DFT results

crystal; symmetry; functional; remark; result; experiment
Ti3Nb2MoB4; Amm2, no. 38; r²SCAN; -; "mass density 6.57 g cm⁻³; signed distance to the hull of all other phases (positive above) 32 meV/atom; E_coh 6.43 eV/atom; total DOS at the Fermi energy 0.55 per eV per atom"; -
amorphous Ge35Sb34Se31; -; r²SCAN+rVV10; a learned potential made the glass; "ρ 5.358 g cm⁻³; elastic modulus (E) 35.620 GPa; mean coordination number ⟨r⟩ 3.090; mean bond length 2.614 Å; energy of formation -0.012 eV/atom"; -
Hf3Mo2Se9Te; P3m1, no. 156; r²SCAN+rVV10; -; "mass density 7.316 g cm⁻³; mean nearest-neighbour distance 2.630 Å; unit-cell edge length a 3.628 Å; lattice parameter c 31.17 Å; Mo-site bond length averaged over the 6 nearest neighbours 2.628 Å"; -
Th2Zn17-type samarium iron nitride; -; r²SCAN; -; "mass density 7.71 g cm⁻³; signed distance to the hull of all other phases (positive above) 98 meV/atom; total DOS at the Fermi energy 0.39 per eV per atom"; density 7680 kg/m³ (rhombohedral, Th2Zn17 type)
Sr2Al4PoTe7; C2; r²SCAN+rVV10; -; "mass density 4.91 g cm⁻³; signed distance to the hull of all other phases (positive above) 15 meV/atom; E_coh 3.71 eV/atom"; -
amorphous 57.5Nb2O5·42.5GeO2; -; r²SCAN+rVV10; a learned potential made the glass; ρ 3.90 g cm⁻³; -
CaNi2SiP; I4mm, no. 107; r²SCAN; -; "mass density 4.95 g cm⁻³; signed distance to the hull of all other phases (positive above) 24 meV/atom; E_coh 4.70 eV/atom; total DOS at the Fermi energy 0.57 per eV per atom"; -
La7Co2In3; Cmmm, no. 65; r²SCAN; -; mass density 6.64 g cm⁻³; -